Calculated properties

Ga2Cr3O8 in C2/m was studied in HSE06, where its magnetic moment per atom equals 0.0 Bohr magnetons per atom.